Calculated properties

Cu2ZnAlTe4 (I-42m) was studied in r2SCAN+rVV10, where its theoretical band gap equals 0.0 eV.
La2Pd4AuAl3 (P-4m2, No. 115) was studied in r2SCAN, where its zz component of the La electric-field-gradient tensor in its principal axis system equals -4.72 ×10²¹ V/m², its lanthanum electric field gradient (EFG) asymmetry parameter equals 0.65, its magnitude of the La quadrupole coupling constant equals 23.5 MHz and its highest nuclear quadrupole resonance frequency of lanthanum equals 4.81 MHz.
CuFeAlS4 (P4_122, No. 91) was studied in r2SCAN, where its second-order elastic constant C11 equals 166 GPa, its second-order elastic constant C12 equals 52.8 GPa, its second-order elastic constant C13 equals 71.1 GPa, its second-order elastic constant C33 equals 142 GPa, its second-order elastic constant C44 equals 54.5 GPa and its second-order elastic constant C66 equals 39.6 GPa.
C12H14Br2N2Zn (C2/c) was studied in r2SCAN+rVV10 shifted to the HSE06 gap, where its optical absorption edge at 1 μm⁻¹ (direct transitions only) equals 5.11 eV, its theoretical absorption onset energy minus bandgap equals 0.17 eV, its optical absorption edge at 10 μm⁻¹ (direct transitions only) equals 5.15 eV, its linear absorption coefficient (direct transitions, 589 nm) equals 0.00 per μm and its theoretical maximum power conversion efficiency of a 0.5 μm thick solar cell from direct absorption equals 0.0 %.